| Formula | Space group | Method | Result |
|---|---|---|---|
| Fe2NiPt6 | #69 | r2SCAN | electrons per atom (filled shells, Fe 3d) 6.4; band centre from the Fermi level (filled shells, Fe 3d) -4.07 eV; electrons per atom (filled shells, Ni 3d) 8.7; band centre from the Fermi level (filled shells, Ni 3d) -2.20 eV; electrons per atom (filled shells, Pt 5d) 9.0; band centre from the Fermi level (filled shells, Pt 5d) -3.57 eV |
| C30H22Co2N4O10 | P-1 | r2SCAN+rVV10 | electrons per atom (filled shells, N 2p) 3.4; band centre from the valence band top (filled shells, N 2p) -5.18 eV; electrons per atom (filled shells, H 1s) 0.6; band centre from the valence band top (filled shells, H 1s) -6.87 eV; electrons per atom (filled shells, Co 3d) 7.2; band centre from the valence band top (filled shells, Co 3d) -1.99 eV |
| Ta2NbRh | #123 | r2SCAN | electrons per atom (filled shells, Ta 5d) 3.8; band centre from the Fermi level (filled shells, Ta 5d) -2.58 eV; electrons per atom (filled shells, Nb 4d) 4.4; band centre from the Fermi level (filled shells, Nb 4d) -2.15 eV; electrons per atom (filled shells, Rh 4d) 8.2; band centre from the Fermi level (filled shells, Rh 4d) -3.50 eV |
| Sc2W4Al3C3 | C2/c | r2SCAN | electrons per atom (filled shells, C 2p) 3.2; band centre from the Fermi level (filled shells, C 2p) -5.19 eV |
| Sc4Rh3Ge | Pmmm | r2SCAN | electrons per atom (filled shells, Sc 3d) 1.8; band centre from the Fermi level (filled shells, Sc 3d) -2.62 eV; electrons per atom (filled shells, Rh 4d) 8.4; band centre from the Fermi level (filled shells, Rh 4d) -2.85 eV; electrons per atom (filled shells, Ge 4s) 1.5; band centre from the Fermi level (filled shells, Ge 4s) -9.15 eV |
| Ca6RhGa2 | #189 | r2SCAN | electrons per atom (filled shells, Rh 4d) 9.1; band centre from the Fermi level (filled shells, Rh 4d) -1.98 eV; electrons per atom (filled shells, Ga 4s) 1.7; band centre from the Fermi level (filled shells, Ga 4s) -5.69 eV; electrons per atom (filled shells, Ga 4p) 3.3; band centre from the Fermi level (filled shells, Ga 4p) -1.10 eV |
| La2Ir3Sn5 | #36 | r2SCAN | electrons per atom (filled shells, Sn 5s) 1.4; band centre from the Fermi level (filled shells, Sn 5s) -7.57 eV; electrons per atom (filled shells, Sn 5p) 2.5; band centre from the Fermi level (filled shells, Sn 5p) -3.19 eV |
| NiCo5Te12 | #12 | r2SCAN+rVV10 | electrons per atom (filled shells, Te 5p) 4.2; band centre from the Fermi level (filled shells, Te 5p) -3.29 eV |
| KEuSiS4 | #11 | r2SCAN | electrons per atom (filled shells, K 3p) 6.0; band centre from the Fermi level (filled shells, K 3p) -12.97 eV; electrons per atom (filled shells, Eu 5d) 1.6; electrons per atom (filled shells, Eu 4f) 6.5; band centre from the Fermi level (filled shells, Eu 4f) -0.85 eV; electrons per atom (filled shells, Si 3p) 2.2 |
| LaPt2Sn2 | P21/m | r2SCAN | electrons per atom (filled shells, Sn 5s) 1.4; band centre from the Fermi level (filled shells, Sn 5s) -7.97 eV; electrons per atom (filled shells, Sn 5p) 2.7; band centre from the Fermi level (filled shells, Sn 5p) -3.43 eV |
| C12H36AgBiI12N4 | #2 | r2SCAN+rVV10 | electrons per atom (filled shells, I 5p) 5.3; band centre from the valence band top (filled shells, I 5p) -1.66 eV |
| La2PtAuGe4 | #38 | r2SCAN | electrons per atom (filled shells, La 5d) 2.1; band centre from the Fermi level (filled shells, La 5d) -2.69 eV; electrons per atom (filled shells, La 4f) 0.2; band centre from the Fermi level (filled shells, La 4f) -1.83 eV; electrons per atom (filled shells, Pt 5d) 8.9; band centre from the Fermi level (filled shells, Pt 5d) -4.18 eV |